Computed values

Calculations on the hafnium tantalum telluride HfTa2Te6 in P-31m with vdW-DF-cx yield a unit cell volume of 240.7 Å³, a number of atoms in the cell of 9 and a volume per atom of 26.74 Å³.

With r2SCAN, we obtain for Ba5Sb2OSe in P4/mmm a unit cell volume (Z = 1) of 336.1 Å³ and a volume per atom of 37.35 Å³.

With r2SCAN, we obtain for the lithium barium copper oxide LiBa2CuO4 in P4/mmm a cell volume V (8 atoms) of 121.6 Å³.

Calculations on Y2ZnIn2 in C2/m with r2SCAN yield a conventional cell volume of 494.8 Å³, a number of formula units Z of 4 and a volume per atom of 24.74 Å³.

With r2SCAN+D3(BJ), we obtain for C14H10N4S4 in C2/m a unit cell volume (Z = 2) of 696.4 Å³.

Calculations on PdAuCu2Sn2 intermetallic in Cmmm with PET-OMAD-S (machine-learned potential) yield a volume of the conventional unit cell (24 atoms) of 407.1 Å³ and a volume per atom of 16.96 Å³.

Calculations on K2VI3F in Immm with AM05 yield a volume of the conventional unit cell of 443.9 Å³ and a number of atoms in the cell of 14.

With PBE, we obtain for In2PAs in P-4m2 a unit cell volume (4 atoms) of 112.0 Å³ and a volume per atom of 28.00 Å³.

Calculations on molybdomenite (PbSeO3) with r2SCAN+rVV10 yield a cell volume of 155.4 Å³ and a number of atoms in the cell of 10.

With PET-OMAD-S (machine-learned potential), we obtain for Zn5S4Se in I-4m2 a conventional cell volume of 396.3 Å³, a number of formula units Z of 2 and a volume per atom of 19.82 Å³.

With MACE-MPA-0 (machine-learned potential), we obtain for TaFe2 intermetallic in Fd-3m a volume of the conventional unit cell (Z = 8) of 317.3 Å³.

Calculations on Co4CuC4 in R3m with r2SCAN yield a cell volume V (hexagonal axes) of 566.5 Å³ and a number of formula units Z of 6.

Calculations on MgH(BH4) in P61 with r2SCAN yield a conventional cell volume (42 atoms) of 525.8 Å³.

With r2SCAN+rVV10, we obtain for the indium tin telluride In2SnTe in I-42d a cell volume V (16 atoms) of 573.9 Å³.

Calculations on WRe3S2Se6 in P3m1 with rVV10 yield a unit cell volume (12 atoms) of 243.1 Å³.

With PET-OMAD-S (machine-learned potential), we obtain for ScAgTiSeS3 in C2/m a unit cell volume of 573.4 Å³ and a number of atoms in the cell of 28.

With PBE+D3(BJ), we obtain for W2Se3Te in P3m1 a cell volume (6 atoms) of 125.3 Å³.

Calculations on the strontium manganese tungsten oxide SrMnWO6 in P312 with HSE06 yield a unit cell volume of 119.5 Å³ and a number of atoms in the cell of 9.

With PBEsol, at 300 K with vibrations, on the crystal relaxed again in that, we obtain for fcc Pb a volume of the unit cell of 122.8 Å³ and a number of atoms in the cell of 4.

Calculations on the magnesium vanadium oxide Mg3V2O8 in R-3m with r2SCAN+D3(BJ)-ATM yield a unit-cell volume (hexagonal axes, 39 atoms) of 423.1 Å³.

With r2SCAN+rVV10, we obtain for CuGeAsTe in I212121 a volume of the unit cell of 383.4 Å³ and a number of formula units Z of 4.

Calculations on Cu3AgCd2Si2S8 in C2 with HSE06 yield a unit cell volume (32 atoms) of 643.7 Å³ and a volume per atom of 20.12 Å³.

Calculations on LaCrS3 in Cmcm with r2SCAN yield a unit cell volume (Z = 4) of 402.6 Å³.

Calculations on Rh2CuZn4Sn intermetallic in R3m with r2SCAN yield a volume of the unit cell (hexagonal axes, 24 atoms) of 341.8 Å³ and a volume per atom of 14.24 Å³.

Calculations on the lanthanum ruthenium iridium silicide LaRuIrSi2 in I-4m2 with r2SCAN yield a volume of the unit cell of 177.5 Å³ and a number of atoms in the cell of 10.

Calculations on C6H18N16O6 in P-1 with r2SCAN+rVV10 yield a cell volume (Z = 1) of 388.2 Å³ and a volume per atom of 8.440 Å³.

Calculations on the zinc iron selenide ZnFeSe2 in P-4m2 with rVV10 (remark: not the ground state) yield a volume of the conventional unit cell (Z = 1) of 89.92 Å³.

With vdW-DF2, we obtain for CaCl2-type CaBr2 in Pnnm a unit cell volume (Z = 2) of 206.9 Å³.

With MS2, we obtain for the lutetium nitride LuN in Fm-3m a volume of the conventional unit cell of 106.0 Å³ and a number of atoms in the cell of 8.

Calculations on Y2In2Ge2N in I4/mmm with r2SCAN yield a unit cell volume of 300.5 Å³ and a number of formula units Z of 2.

With AM05, we obtain for SiC in P63/mmc a unit cell volume (Z = 2) of 33.21 Å³.

With r2SCAN, we obtain for ZnAgIn2Al6 in Amm2 a unit-cell volume of 388.5 Å³ and a number of atoms in the cell of 20.